Computed values

Task: estimate the r2SCAN result for Ti5CO2N2 (space group R-3m).
Answer: width of the photon-energy range with hyperbolic dispersion 0.00 eV and average imaginary part of the interband relative permittivity (800–2500 nm) 28